DFT results

At the DFT-r2SCAN level, intermetallic NiPd$_{2}$Cu in P4/mmm shows a 3d orbital population per Ni atom (occupied states) of 8.7, a DOS-weighted average of E − E$_{F}$ over occupied Ni 3d states of -2.07 eV, a 4d orbital population per Pd atom (occupied states) of 9.4, a DOS-weighted average of E − E$_{F}$ over occupied Pd 4d states of -2.99 eV, a 3d orbital population per Cu atom (occupied states) of 9.8 and a DOS-weighted average of E − E$_{F}$ over occupied Cu 3d states of -2.27 eV.